DFT results

[LDA] CsCl-type PdCa: conventional cell volume = 40.03 Å³, number of atoms in the cell = 2, volume per atom = 20.01 Å³
[GGA-PBEsol] Zr5C2N3 (C2/m): conventional cell volume = 243.3 Å³, number of formula units Z = 2